Compound	Symmetry	Theory	Remark	Result
In6MnSi2O9	Fm-3m	PBE+U	another spin order may be lower	magnetic moment 3.01 μB/formula unit
TiV8	I4/mmm	DFT-PBE	-	magnetic moment per formula unit 0.00 μB
iron(III) arsenate	P-1	r²SCAN+U	-	magnetic moment 0.00 μB per formula unit
CoTiSbO6	P42nm	DFT-r2SCAN	-	net moment per formula unit 0.00 μB
Mn6Fe7	R-3m	DFT-r2SCAN	-	magnetic moment per formula unit 0.00 μB
Sc7Si12	P6/m	DFT-PBEsol	-	total spin moment 0.00 μB/formula unit
KAg2F6	P4/m	DFT-r2SCAN	-	net magnetic moment 0.00 μB per formula unit
Rh2Pt7	P-31m	r²SCAN+rVV10	-	total magnetization 4.70 μB per formula unit